First-principles data

crystal & symmetry & case & theory & remark & result \\
\hline
Ag$_3$Cu$_2$La$_2$ & C2/m & - & r2SCAN & - & Ag 4d electron count per atom (filled states) 9.8; occupied Ag 4d band centre relative to E$_F$ -5.16 eV \\
CdMgK$_2$Sb$_2$ & P-4m2 & - & PBEsol & - & lowest zone-centre optic mode frequency (negative when imaginary) 54.52 cm⁻¹; average lattice thermal conductivity at 300 K 1.904 W/m·K; κ$_L$ (⊥ c, 300 K) 2.407 W/m·K; κ$_L$ along the c axis at 300 K 0.897 W/m·K; mean phonon thermal conductivity κ$_{ph}$ at 300 K, excluding phonon-isotope scattering 1.921 W/m·K \\
Sn$_3$Zr$_9$C$_8$ & R-3m & (0001) face & r2SCAN & on (0001), with the saddle 0.95 eV below the gas & DFT-r2SCAN reaction barrier for O$_2$ dissociation starting from the free molecule and clean surface 0.00 eV \\
PdIn & Pm-3m & - & r2SCAN & - & reflectance at 450 nm 42 %; reflectance at 550 nm 42 %; reflectance at 633 nm 48 %; reflectance at 650 nm 57 % \\